Simulation summary

Q: What does BLYP give for CsCl-type TmAu?
A: The unit cell volume (2 atoms) is 47.00 Å³ and the volume per atom is 23.50 Å³.

Q: What does HSEsol give for Mg13AlTe7Se7 [R3, #146]?
A: The unit cell volume (hexagonal axes, Z = 3) is 2433 Å³ and the volume per atom is 28.97 Å³.

Q: What does PET-OMat-S+D3(BJ) (machine-learned potential) give for Ba2ZrS2Te2 [I4/mmm]?
A: The volume of the unit cell (14 atoms) is 433.5 Å³.

Q: What does PET-MAD-S 1.6 (machine-learned potential) give for Au4Zn3Cd [R-3m, #166]?
A: The unit cell volume (hexagonal axes) is 405.4 Å³ and the number of formula units Z is 3.

Q: What does r²SCAN give for Ir2Rh4Al3Ga3 [Pmmm, #47]?
A: The unit cell volume is 161.2 Å³ and the number of formula units Z is 1.

Task: estimate the PET-OMAD-S (machine-learned potential) result for BaSrSn2N4 [I-4, #82].
Answer: conventional cell volume 280.9 Å³ and number of formula units Z 2

Task: estimate the r²SCAN+U result for K2CoF4 [C2/m, #12].
Answer: unit-cell volume (14 atoms) 215.5 Å³

Task: estimate the r²SCAN result for Os5Si4 [R-3m, #166].
Answer: unit cell volume (hexagonal axes) 365.9 Å³, number of formula units Z 3 and volume per atom 13.55 Å³

Task: estimate the Tersoff (force field) result for 2H-GaAs.
Answer: cell volume (Z = 2) 90.31 Å³

Task: estimate the PET-MAD-S 1.6+D3(BJ) (machine-learned potential) result for LiCuAl2Se4 [I-4, #82].
Answer: conventional cell volume 350.0 Å³ and number of atoms in the cell 16

Q: What does r²SCAN give for CaY2O4 [Cmcm, #63]?
A: The unit-cell volume is 394.7 Å³ and the number of formula units Z is 4.

Task: estimate the PBEsol result for CuAl2PS2 [I-4m2, #119].
Answer: cell volume (Z = 2) 225.7 Å³

Q: What does PET-OMAD-S (machine-learned potential) give for In2AlPAs2 [P-3m1, #164]?
A: The conventional cell volume is 122.1 Å³ and the number of atoms in the cell is 6.

Task: estimate the r²SCAN result for SnSi11 [P3m1, #156].
Answer: cell volume 254.5 Å³, number of atoms in the cell 12 and volume per atom 21.21 Å³

Task: estimate the r²SCAN result for NdCd [Pm-3m].
Answer: unit-cell volume (Z = 1) 56.64 Å³ and volume per atom 28.32 Å³

Task: estimate the PET-MAD-S 1.6 (machine-learned potential) result for Na5H4F [R-3m].
Answer: unit cell volume (hexagonal axes, Z = 3) 396.6 Å³ and volume per atom 13.22 Å³

Task: estimate the PET-OMat-S (machine-learned potential) result for FeRhPd [P4/nmm, #129].
Answer: unit cell volume 78.44 Å³ and number of formula units Z 2

Q: What does revPBE give for NbI5 [P-1, #2] (remark: it relaxed far from the starting structure)?
A: The unit-cell volume (12 atoms) is 1010 Å³.

Task: estimate the r²SCAN result for Ba6ZnRu2O12 [C2/m, #12].
Answer: unit cell volume 656.5 Å³, number of atoms in the cell 42 and volume per atom 15.63 Å³

Task: estimate the BLYP result for ordered Zr0.5Ti0.5Si [Cmmm, #65] (remark: doubtful: it relaxed to a cell whose proportions differ from the given one's by over 8%).
Answer: unit cell volume (8 atoms) 142.6 Å³ and volume per atom 17.82 Å³

Task: estimate the PBE+D3(BJ) result for TaMoSe4 [Cm, #8].
Answer: cell volume V (Z = 2) 243.0 Å³

Task: estimate the r²SCAN result for Bi4SnTe4 [C2/m, #12].
Answer: volume of the unit cell (18 atoms) 642.2 Å³

Task: estimate the PBE result for Ge3Sc2Se3Te3 [C2/m, #12].
Answer: unit cell volume 577.6 Å³ and number of formula units Z 2

Task: estimate the HSE06 result for WRu3Cu2 [P4/mmm, #123].
Answer: cell volume V 80.53 Å³, number of formula units Z 1 and volume per atom 13.42 Å³

Q: What does r²SCAN give for Sc4ZrN5 [I4/m, #87]?
A: The cell volume V is 229.8 Å³, the number of atoms in the cell is 20 and the volume per atom is 11.49 Å³.

Q: What does r²SCAN+rVV10 give for Cd2MnI5Cl [Cm, #8]?
A: The cell volume is 607.3 Å³, the number of formula units Z is 2 and the volume per atom is 33.74 Å³.

Task: estimate the r²SCAN result for Ba2AlNbO6 [P4/mmm, #123].
Answer: unit cell volume (Z = 1) 129.4 Å³

Q: What does LDA give for zinc blende CaO?
A: The conventional cell volume (8 atoms) is 134.0 Å³.

Q: What does PBEsol give for Cs3Ba [Fm-3m, #225]?
A: The cell volume V (Z = 4) is 1452 Å³.

Task: estimate the HSE06 result for Hf2Zn [I4/mmm, #139].
Answer: cell volume (6 atoms) 119.8 Å³

Task: estimate the rev-vdW-DF2 result for WMoSb2Cl2 [P-6m2, #187].
Answer: unit cell volume (6 atoms) 126.8 Å³

Q: What does SevenNet-0 (machine-learned potential) give for CsAgI2 [P4/nmm, #129]?
A: The unit cell volume (Z = 2) is 357.3 Å³ and the volume per atom is 44.66 Å³.